First-principles data

When Pd9Ca3B2As (P-3m1) is calculated with r2SCAN, the ΔHf is -0.64 eV atom⁻¹.
When SnTa3 (Fm-3m) is calculated with r2SCAN, the calculated density is 14.79 g cm⁻³, the energy above the convex hull of competing phases is 232 meV/atom, the E_coh is 6.63 eV atom⁻¹ and the density of states at the Fermi energy is 1.10 per eV per atom.